{"compound": "Pb3Na2Cl8", "space_group": "C2/m", "method": "r2SCAN+rVV10", "calculated least direct gap [eV]": 3.81, "calculated band gap with spin-orbit coupling [eV]": 3.29}
{"compound": "cubic CoSi2 (110)/tetragonal AgInS2 (101)", "method": "r2SCAN+rVV10", "shortest distance across [Å]": 2.26, "interface dipole [eV]": 0.17}
{"compound": "AlVO4", "space_group": "P-1", "system": "interstitial O, in the growth that favours it most", "method": "r2SCAN with HSE06 band edges", "formation energy with Fermi level in mid gap [eV]": 2.58}
{"compound": "AgYSe2", "space_group": "P-421m", "method": "r2SCAN", "rms displacement at 298 K (Ag, c) [Å]": 0.182, "rms displacement at 298 K (Ag, perpendicular to c) [Å]": 0.135, "rms displacement at 298 K (Y, c) [Å]": 0.097, "rms displacement at 298 K (Y, perpendicular to c) [Å]": 0.098, "rms displacement at 298 K (Se, c) [Å]": 0.102, "rms displacement at 298 K (Se, perpendicular to c) [Å]": 0.101}
{"compound": "TiGe", "system": "(001) thin film, about 9 Å thick", "method": "LDA (VWN)", "density of states within about 0.2 eV of the Fermi level [states/eV per atom]": 0.523}
{"compound": "IrRhTiGe", "space_group": "I-4m2", "method": "r2SCAN", "mean Bader basin volume (Ti) [Å³]": 8.8, "mean Bader basin volume (Rh) [Å³]": 15.9, "mean Bader basin volume (Ir) [Å³]": 18.8, "mean Bader basin volume (Ge) [Å³]": 13.3}
{"compound": "In4Pt13La6", "space_group": "Im-3m", "method": "r2SCAN", "plasma frequency [eV]": 2.08, "rms Fermi velocity [×10⁵ m/s]": 2.78, "resistivity times mean free path [×10⁻¹⁶ Ω m²]": 35.0}
{"compound": "Sr2ZnMoO6", "space_group": "C2/m", "method": "r2SCAN", "electron mass (along b) [m_e]": 1.6, "electron mass (at 3° from c) [m_e]": 1.8, "electron mass (at 3° from the normal to the bc plane) [m_e]": 3.7}
{"compound": "AuCd3", "space_group": "P63cm", "method": "r2SCAN", "colour CIELAB (L*)": 90, "colour CIELAB (a*)": -1, "colour CIELAB (b*)": -3, "colour CIELAB (C*)": 3}
{"compound": "GaNiRuSc", "space_group": "F-43m", "method": "GAM", "lowest optical phonon at the zone centre (negative if imaginary) [cm⁻¹]": 198.5}
{"compound": "cubic strontium tin oxide", "space_group": "Pm-3m", "system": "free carriers (electrons)", "method": "r2SCAN + spin-orbit coupling", "highest power factor over relaxation time (300 K) [×10¹⁰ W/(m K² s)]": 2.0, "highest power factor over relaxation time (600 K) [×10¹⁰ W/(m K² s)]": 5.5, "highest power factor over relaxation time (900 K) [×10¹⁰ W/(m K² s)]": 10}
{"compound": "PtSTe/MoxW1−xS2 (x = 0.25) heterobilayer", "method": "r2SCAN+rVV10 with HSE06 band edges", "remark": "this method failed a lab check: barrier for holes", "hole barrier from the lower sheet into the upper [eV]": -0.924}
{"compound": "NaAg2MnBr6", "space_group": "R3", "method": "r2SCAN+U+rVV10", "states at the Fermi level per eV per atom of its element (Ag 4d)": 0.82, "states at the Fermi level per eV per atom of its element (Mn 3d)": 0.064, "states at the Fermi level per eV per atom of its element (Br 4p)": 0.57}
{"compound": "GaAlB2P4", "space_group": "Amm2", "method": "HSEsol", "calculated band gap [eV]": 1.38}
{"compound": "Ba3P6O6N8", "space_group": "P-3", "system": "point defect O_N, site 6g at 0.02 0.33 0.4, in equilibrium with the phases into which the crystal would decompose", "method": "r2SCAN with HSE06 band edges", "formation energy with Fermi level in mid gap [eV]": 1.56}
{"compound": "orthorhombic lanthanum indium oxide (100)", "space_group": "Pnma", "method": "band alignment in G0W0 (on r2SCAN's bands)", "limiting margin for splitting neutral water by G0W0 at the most stable face [eV]": 1.60}
{"compound": "Ba2NbVS6", "space_group": "C2/m", "method": "r2SCAN", "mean spins with what they induce (V) [μB]": 1.68}
{"compound": "garnet-type Fe2Mn3Ge3O12", "lab value": "refractive index 2.044 (at 589 nm)", "method": "HSE06", "electronic permittivity": 4.09, "refractive index": 2.02, "birefringence": 0.000, "reflectance below the gap": 0.114, "electronic polarisability [Å³ per formula unit]": 26.8}
{"compound": "Na3CoF6 (sodium hexafluorocobaltate)", "space_group": "P21/c", "method": "r2SCAN+U", "energy above hull [meV/atom]": 0.0, "density [g/cm³]": 3.31}
{"compound": "Bi2CuAs", "space_group": "P4/mmm", "method": "r2SCAN", "density [g/cm³]": 9.43, "energy above competing phases [meV/atom]": 240, "cohesive energy [eV/atom]": 2.61, "states at Fermi level [per eV per atom]": 0.34}
{"compound": "CaFe3O13P3", "space_group": "P21/m", "system": "neutral point defect V_Fe, site 2a at 0 0 0, Fe-rich", "method": "r2SCAN+U", "change of net moment [μB]": -3.8}
{"compound": "AlPt3Ca2Si4", "space_group": "P-4m2", "method": "r2SCAN", "volume [Å³/atom]": 17.5}
{"compound": "CaMg2Rh", "space_group": "Pnma", "method": "r2SCAN", "mean phonon frequency (Ca) [cm-1]": 155, "mean phonon frequency (Mg) [cm-1]": 215, "mean phonon frequency (Rh) [cm-1]": 102}
{"compound": "Pd2Ca2As", "space_group": "Immm", "method": "r2SCAN", "field gradient Vzz (Ca) [×10²¹ V/m²]": 2.20, "field gradient's asymmetry (Ca)": 0.47, "quadrupole coupling size (Ca) [MHz]": 2.17, "highest NQR line (Ca) [MHz]": 0.455, "field gradient Vzz (As) [×10²¹ V/m²]": -7.56, "field gradient's asymmetry (As)": 0.52}